First-principles data

formula  symmetry  method  result
Ga2NP  P-4m2  PBEsol  unit cell volume 61.48 Å³; number of atoms in the cell 4
Na5Nd4Au(BO3)6  Cm, no. 8  r2SCAN  conventional cell volume 827.6 Å³; number of formula units Z 2
B2 cobalt aluminide  -  LDA  volume of the conventional unit cell 21.92 Å³; number of formula units Z 1
SrW4O12  Im-3m, no. 229  r2SCAN+U  cell volume V (34 atoms) 454.9 Å³
InAlPAs  R3m, no. 160  LDA  unit-cell volume (hexagonal axes) 281.1 Å³; number of atoms in the cell 12
monoclinic copper germanium sulfide  -  r2SCAN+rVV10  cell volume V (Z = 4) 433.2 Å³
HfTi3O8  Pmmm, no. 47  SevenNet-0 (machine-learned potential)  cell volume V 134.7 Å³; number of formula units Z 1
Cu5Li4  I4/mmm, no. 139  PBEsol  volume of the unit cell (Z = 2) 220.2 Å³; volume per atom 12.24 Å³
LaRuRh2B  P4/mmm, no. 123  PBEsol  unit cell volume (Z = 1) 75.20 Å³; volume per atom 15.04 Å³
Mg2AlNbO6  R3, no. 146  SevenNet-0 (machine-learned potential)  unit-cell volume (hexagonal axes, Z = 3) 313.3 Å³
TiW2B6  R-3m  PBE  cell volume (hexagonal axes, Z = 3) 236.1 Å³; volume per atom 8.746 Å³
Ba4SiP4  P-43n, no. 218  r2SCAN+rVV10  conventional cell volume (Z = 8) 2208 Å³; volume per atom 30.66 Å³
CuAlTe2  I-42d  r2SCAN  cell volume (Z = 4) 437.9 Å³; volume per atom 27.37 Å³
Hf4V3C3Cl7F  P3m1, no. 156  r2SCAN  unit-cell volume (18 atoms) 318.6 Å³; volume per atom 17.70 Å³
Te  Pm-3m  r2SCAN  unit cell volume (1 atom) 32.36 Å³
YGaAlN3  Imm2, no. 44  RPBE  unit cell volume (Z = 2) 137.5 Å³; volume per atom 11.46 Å³
marcasite-type OsAs2  -  AM05  cell volume V (6 atoms) 100.3 Å³; volume per atom 16.71 Å³
CsSeO3  Cc, no. 9  r2SCAN+rVV10  volume of the unit cell 854.0 Å³; number of atoms in the cell 40
BaPtZn  P4/nmm, no. 129  r2SCAN  unit cell volume (Z = 2) 151.1 Å³; volume per atom 25.19 Å³
ZrTa2SnN  P4/nmm  r2SCAN  unit cell volume 167.2 Å³; number of atoms in the cell 10
TaMn4Os  F-43m, no. 216  PBEsol  conventional cell volume 288.2 Å³; number of formula units Z 4
Li6PO5I  F-43m, no. 216  LDA  volume of the conventional unit cell 576.9 Å³; number of atoms in the cell 52; volume per atom 11.09 Å³
Tl2ZnSnSe4  I-42m, no. 121  HSE06  conventional cell volume (Z = 2) 448.9 Å³; volume per atom 28.06 Å³
Cs4AmO6  R-3c, no. 167  r2SCAN  cell volume V (hexagonal axes, Z = 6) 1587 Å³
K2In3Cl8  C2/m, no. 12  r2SCAN+rVV10  unit cell volume 727.7 Å³; number of atoms in the cell 26
Zr4RuZn3  P4/mmm  r2SCAN  volume of the unit cell 144.6 Å³; number of atoms in the cell 8; volume per atom 18.07 Å³
TaSb  P2_13, no. 198  PET-OMat-S (machine-learned potential)  unit cell volume 161.6 Å³; number of atoms in the cell 8; volume per atom 20.20 Å³
ZrSiS (zirconium silicon sulfide)  P4/nmm, no. 129  PBEsol  unit cell volume (Z = 2) 99.38 Å³
CdZnSb2  P2_1/m, no. 11  r2SCAN  cell volume V 236.1 Å³; number of formula units Z 2
La3FeZn  C2/m, no. 12  r2SCAN  unit cell volume (20 atoms) 567.6 Å³; volume per atom 28.38 Å³
Ca2CuO4  I4/mmm  TM  unit cell volume 164.7 Å³; number of atoms in the cell 14
Ba2SnTiO6  Pmm2  revPBE  cell volume V 144.7 Å³; number of atoms in the cell 10